First-principles data

r²SCAN gives a configurationally random alloy of Sc₀.₂₃₃Ca₀.₇₆₇Ge in Cmcm a formation energy of -0.73 eV/atom.

r²SCAN+rVV10 predicts that HgCdTe2 in P3m1 has a mean on site force constant (Hg) of 61 N/m, a mean on site force constant (Cd) of 75 N/m and a mean on site force constant (Te) of 103 N/m.

PET-MAD-S 1.6 (machine-learned potential) gives NV₂Zr in P4/nmm a bulk modulus of 195 GPa.

r²SCAN with spin–orbit coupling gives electron transport in B₂Ru₅Ta₃ in P4/mbm (remark: The undoped crystal's own electrons and holes change the coefficient by 10 μV/K or more up to 10²¹ per cm³ at 300 K, up to 10²¹ at 600 K and up to 10²¹ at 900 K, and the second set's often at heavier doping and lower temperature too. Those values hang on the overlap, and on giving electrons and holes the same relaxation time. r2SCAN can close a real gap. HSE06 gives these bands no gap) a Seebeck coefficient at 600 K (doping 1e+18 per cm³) of -5 μV/K, a Seebeck coefficient at 600 K (doping 1e+19 per cm³) of -5 μV/K, a Seebeck coefficient at 600 K (doping 1e+20 per cm³) of -5 μV/K and a Seebeck coefficient at 600 K (doping 1e+21 per cm³) of -6 μV/K.

r²SCAN+D4 predicts that CaN₄Si₂Zn in I-4 has a lowest optical phonon at the zone centre (negative if imaginary) of 175.1 cm⁻¹, a mean electronic relative permittivity of 4.941, a long-wavelength refractive index (mean over directions) of 2.223 and a birefringence (extraordinary less ordinary index) of -0.051.

vdW-DF2 predicts that the (110) surface of Ta3W2Ru in P4/mmm (4.5 Å film) has a calculated band gap of 0.00 eV.

r²SCAN gives the (001) surface of Y4Ag3Au in P4/mmm (ending in Y over Au and, on the other side, ending in Ag over Y, Ag, Y and Ag) a mean surface energy of 1.23 J/m² and a mean tensile surface stress averaged over directions of 0.5 N/m.

r²SCAN predicts that a configurationally random alloy of La₀.₅Y₀.₅VO₄ in I4₁/amd has a mean nearest neighbour distances (La–O) of 2.49 Å and a mean nearest neighbour distances (Y–O) of 2.40 Å.

r²SCAN with spin–orbit coupling gives hole carriers in hexalithium uranate (Li₆UO₆) in R-3m a highest power factor over relaxation time (300 K) of 7.0 ×10¹⁰ W/(m K² s), a highest power factor over relaxation time (600 K) of 18 ×10¹⁰ W/(m K² s) and a highest power factor over relaxation time (900 K) of 22 ×10¹⁰ W/(m K² s).

r²SCAN gives Ca₃Ir₄Sn₄ in I-43m an interband ε2 (0.5 eV) of 70, an interband ε2 (0.75 eV) of 22, an interband ε2 (1 eV) of 10, an interband ε2 (1.25 eV) of 26, an interband ε2 (1.5 eV) of 13 and an interband ε2 (2 eV) of 11.

r²SCAN gives Al₂InSb₃ in Imm2 (shear strain of +1.5% between the [010] and [100] directions) a hole mass (harmonic mean over directions) of 0.166 m_e, an energy relative to the unstrained cell of 0.436 meV/atom and a shear stress of 0.298 GPa.

r²SCAN+rVV10 with HSE06 band edges predicts that an Al(110) contact on LaYO₃(001), lattice match 3 (remark: this method failed a lab check: a barrier's change between two metals on one substrate) has an electron barrier of 2.32 eV and a hole barrier of 4.04 eV.

r²SCAN gives Mg6Pd5Cu in Immm a states at the Fermi level of 0.37 per eV per atom.

r²SCAN predicts that Li₆O₁₁Sr₃Ta₂ in Pmma (temp. 300 K) has a lattice thermal conductivity (a) of 2.5 W/(m K), a lattice thermal conductivity (b) of 2.6 W/(m K) and a lattice thermal conductivity (c) of 2.2 W/(m K).

r²SCAN predicts that Ca₂Ga₂Ni₄Y in C2/m has a permittivity at 633 nm (ε1) of -5.4 and a permittivity at 633 nm (ε2) of 15.

r²SCAN gives FeMgSn₂ in Cmcm a mean Bader basin volume (Mg) of 7.3 Å³, a mean Bader basin volume (Fe) of 19.1 Å³ and a mean Bader basin volume (Sn) of 27.0 Å³.

r²SCAN+rVV10 gives CaCoP in P4/nmm a shear modulus of 36.2 GPa, a Young's modulus of 83.5 GPa, a Poisson ratio of 0.15, a density of 3.85 g/cm³, a hydrostatic bulk modulus of 29.9 GPa and a universal anisotropy index of 3.1.

r²SCAN+U predicts that Cs₂F₇Mn₂Rb in I4/mmm has an electron effective mass of 0.47 m_e.

r²SCAN predicts that Al₂Ga₂In in C2/m has a nearest neighbours (Ga–Ga) of 2.48 Å, a nearest neighbours (Ga–Al) of 2.61 Å and a nearest neighbours (In–Ga) of 2.92 Å.

r²SCAN predicts that LuO₄Sb in C2/m has a lowest optical phonon at the zone centre (negative if imaginary) of 80.92 cm⁻¹, a mean electronic relative permittivity of 3.491 and a long-wavelength refractive index (mean over directions) of 1.869.

r²SCAN+rVV10 predicts that glassy Si₀.₈Mg₀.₂OxNy (N/(N+O) = 0.8) (remark: a learned potential made the glass) has a Cahill-Pohl minimum thermal conductivity at 300 K of 1.5 W/(m K), a Cahill-Pohl minimum thermal conductivity at high temperature of 2.2 W/(m K), a longitudinal speed of sound of 9.05 km/s and a transverse speed of sound of 5.28 km/s.

r²SCAN+rVV10 with HSE06 band edges predicts that an oxygen-on-bromine antisite defect (O(Br)) in tungsten(VI) oxytetrabromide (WOBr₄) in I4 has a zero phonon line (hole capture at charge -1) of 0.99 eV, a relaxation energy (hole capture at charge -1) of 0.33 eV, a mean phonon energy (hole capture at charge -1) of 23 meV, a lower bound on the Huang Rhys factor (hole capture at charge -1) of 14.5, a classical barrier to nonradiative capture (hole capture at charge -1) of 0.33 eV and an emission peak if radiative (hole capture at charge -1) of 0.66 eV.

HSE gives the (110) surface of Ta5Mo in P4/mmm (4.6 Å film) (remark: doubtful: it includes the strain energy of another functional's geometry) a surface energy of 2.75 J/m2.

r²SCAN with HSE06 band edges predicts that SrCa4O5 in C2/m (remark: only lower bounds) has a p type limit above valence band of 0.05 eV and a n type limit below conduction band of 0.01 eV.